formula  symmetry  functional  result
Ca2GaTaO6  P21/c  HSE06  calculated band gap 6.07 eV
Ag2AlF6  P21/c  HSE06  calculated gap of one spin 5.29 eV